Calculated properties

Within r2SCAN with HSE06 band edges, HfGe2 on GaSb(001) (remark: this method failed a lab check: a barrier's change between two contacts on one III–V crystal; this method failed a lab check: a barrier's change between two nitrides or other such compounds on Si or Ge) is found to have a Schottky barrier to the conduction band of 0.408 eV and a Schottky barrier to the valence band of 0.129 eV.
orthorhombic Ru5Si3 (010) on a tetragonal SnF4 (001) substrate was studied in r2SCAN+rVV10 with HSE06 band edges (remark: this method failed a lab check: a barrier's change between two metals on one substrate), where its Schottky barrier to the conduction band equals 0.0855 eV and its Schottky barrier to the valence band equals 5.46 eV.
hexagonal Mg (0001) on a tetragonal AuI (001) substrate was studied in r2SCAN+rVV10 with HSE06 band edges (remark: this method failed a lab check: a barrier's change between two metals on one substrate), where its Schottky barrier to the conduction band equals 0.96 eV and its Schottky barrier to the valence band equals 1.14 eV.
Within r2SCAN with HSE06 band edges, CoSi2 on a Si (110) substrate, with Pt segregation (remark: this method failed its lab check) is found to have a Schottky barrier to the conduction band of 0.60 eV and a Schottky barrier to the valence band of 0.52 eV.
Pm-3n Nb3Pt(100) on Pmc21 AlGaN2(010) [wurtzite (10-10)] was studied in r2SCAN+rVV10 with HSE06 band edges (remark: this method failed a lab check: a barrier's change between two metals on one substrate), where its Schottky barrier to the conduction band equals 1.79 eV and its Schottky barrier to the valence band equals 2.60 eV.
cubic MgAg (110) on a hexagonal Si3N4 (10-10) substrate was studied in r2SCAN+rVV10 with HSE06 band edges (remark: this method failed a lab check: a barrier's change between two metals on one substrate), where its Schottky barrier to the conduction band equals 3.89 eV and its Schottky barrier to the valence band equals 1.90 eV.
Within r2SCAN+rVV10 with HSE06 band edges, cubic ZrC (100) on an orthorhombic AlInN2 (010) [wurtzite (10-10)] substrate (remark: this method failed a lab check: a barrier's change between two metals on one substrate) is found to have a Schottky barrier to the conduction band of 0.708 eV and a Schottky barrier to the valence band of 1.81 eV.
Within r2SCAN with HSE06 band edges, ZrN on Ga2AsP(110) (remark: this method failed a lab check: a barrier's change between two contacts on one III–V crystal; this method failed a lab check: a barrier's change between two nitrides or other such compounds on Si or Ge) is found to have a Schottky barrier to the conduction band of 0.94 eV and a Schottky barrier to the valence band of 0.86 eV.
I-4 Zr3Te(110) on R-3m NaInSe2(10-14) was studied in r2SCAN+rVV10 with HSE06 band edges (remark: this method failed a lab check: a barrier's change between two metals on one substrate), where its Schottky barrier to the conduction band equals -0.24 eV and its Schottky barrier to the valence band equals 2.02 eV.
Fe (110) on polar orthorhombic hafnia-type ZrO2 (210) was studied in r2SCAN+rVV10 with HSE06 band edges, where its Schottky barrier to the conduction band equals 1.65 eV.
hexagonal LaGa2 (10-12) on a monoclinic NdSe2 (100) substrate was studied in r2SCAN+rVV10 with HSE06 band edges (remark: this method failed a lab check: a barrier's change between two metals on one substrate; 4f levels left out), where its Schottky barrier to the conduction band equals -0.08 eV and its Schottky barrier to the valence band equals 0.52 eV.
the Cu (110)–single-layer WS2 interface was studied in r2SCAN+rVV10 with HSE06 band edges (remark: this method failed a lab check: a barrier's change between two contacts, against spectra), where its Schottky barrier to the conduction band equals 0.563 eV and its Schottky barrier to the valence band equals 1.504 eV.
Within r2SCAN+rVV10 with HSE06 band edges, the Os (0001)–single-layer PtS2 interface (remark: this method failed a lab check: a barrier's change between two contacts, against spectra) is found to have a Schottky barrier to the conduction band of 1.27 eV and a Schottky barrier to the valence band of 1.38 eV.
Pd2B on InGaAs2(001) was studied in r2SCAN with HSE06 band edges (remark: this method failed its lab check), where its Schottky barrier to the conduction band equals 0.06 eV and its Schottky barrier to the valence band equals 0.46 eV.
Within r2SCAN+rVV10 with HSE06 band edges, hexagonal Ti2GaC (0001) on a hexagonal MoSe2 (0001) substrate (remark: this method failed a lab check: a barrier's change between two metals on one substrate) is found to have a Schottky barrier to the conduction band of 0.600 eV and a Schottky barrier to the valence band of 0.801 eV.
Within r2SCAN with HSE06 band edges, Co on c-BN(001) (remark: this method failed its lab check) is found to have a Schottky barrier to the conduction band of 3.29 eV and a Schottky barrier to the valence band of 2.49 eV.
Within r2SCAN+rVV10 with HSE06 band edges, the Pd (100)–single-layer HfS2 interface (remark: this method failed a lab check: a barrier's change between two contacts, against spectra) is found to have a Schottky barrier to the conduction band of 0.582 eV and a Schottky barrier to the valence band of 1.47 eV.
NbCr2 on AlGaAs2(001) was studied in r2SCAN with HSE06 band edges (remark: this method failed its lab check), where its Schottky barrier to the conduction band equals 0.84 eV and its Schottky barrier to the valence band equals 0.90 eV.
Within r2SCAN+rVV10 with HSE06 band edges, hexagonal VP (10-10) on a hexagonal MoTe2 (0001) substrate (remark: this method failed a lab check: a barrier's change between two metals on one substrate) is found to have a Schottky barrier to the conduction band of 0.63 eV and a Schottky barrier to the valence band of 0.57 eV.
Within r2SCAN+rVV10 with HSE06 band edges, Pd (001) on LaAlO3 (10−10) is found to have a Schottky barrier to the conduction band of 2.55 eV.
Within r2SCAN with HSE06 band edges, Nb3In on an O-terminated diamond (110) substrate (remark: this method failed its lab check) is found to have a Schottky barrier to the conduction band of 3.61 eV and a Schottky barrier to the valence band of 1.68 eV.
Within r2SCAN+rVV10 with HSE06 band edges, hexagonal La (0001) on a wurtzite-derived Mg2PN3 (100) substrate (remark: this method failed a lab check: a barrier's change between two metals on one substrate) is found to have a Schottky barrier to the conduction band of 2.68 eV and a Schottky barrier to the valence band of 2.47 eV.
Within r2SCAN+rVV10 with HSE06 band edges, Pm-3m LaSn3(110) on R3m MoS2(0001) (remark: this method failed a lab check: a barrier's change between two metals on one substrate) is found to have a Schottky barrier to the conduction band of 0.37 eV and a Schottky barrier to the valence band of 1.04 eV.
tetragonal NbAs (001) on a cubic InP (110) substrate was studied in r2SCAN+rVV10 with HSE06 band edges (remark: this method failed a lab check: a barrier's change between two metals on one substrate), where its Schottky barrier to the conduction band equals 0.577 eV and its Schottky barrier to the valence band equals 0.805 eV.
C15 LuIr2 (100) on a tetragonal Cu2HgGeS4 (001) substrate was studied in r2SCAN+rVV10 with HSE06 band edges (remark: this method failed a lab check: a barrier's change between two metals on one substrate), where its Schottky barrier to the conduction band equals 0.562 eV and its Schottky barrier to the valence band equals 0.522 eV.
Within r2SCAN with HSE06 band edges, Nb5Sb4 on a Si (110) substrate (remark: this method failed its lab check) is found to have a Schottky barrier to the conduction band of 0.49 eV and a Schottky barrier to the valence band of 0.63 eV.
the Ta2Se–single-layer MoTe2 interface was studied in r2SCAN+rVV10 with HSE06 band edges (remark: this method failed a lab check: a barrier's change between two contacts, against spectra), where its Schottky barrier to the conduction band equals 0.306 eV and its Schottky barrier to the valence band equals 1.07 eV.
Within HSE06, Bi_Si at the NiSi(001)/Si(001) interface (1.12×10¹⁴ per cm²) (remark: a lone dopant may differ; an idealized interface; the same calculation in r2SCAN failed its lab check) is found to have a Φ_Bn of 0.78 eV and a Schottky barrier height to p-type material, φ_Bp of 0.37 eV.
Within r2SCAN with HSE06 band edges, CoPt on a 4H-SiC (0001) substrate (remark: this method failed its lab check) is found to have a Schottky barrier to the conduction band of 1.81 eV and a Schottky barrier to the valence band of 1.32 eV.
Within r2SCAN+rVV10 with HSE06 band edges, Fm-3m La(110) on Cmc21 BaMgF4(010) (remark: this method failed a lab check: a barrier's change between two metals on one substrate) is found to have a Schottky barrier to the conduction band of 1.53 eV and a Schottky barrier to the valence band of 7.94 eV.
fcc Pt (100) on a fluorite-type HgF2 (111) substrate, fit 3 was studied in r2SCAN+rVV10 with HSE06 band edges (remark: this method failed a lab check: a barrier's change between two metals on one substrate), where its Schottky barrier to the conduction band equals 0.0730 eV and its Schottky barrier to the valence band equals 2.41 eV.
Within r2SCAN with HSE06 band edges, VSn2 on a c-BN (001) substrate (remark: this method failed its lab check) is found to have a Schottky barrier to the conduction band of 2.81 eV and a Schottky barrier to the valence band of 2.97 eV.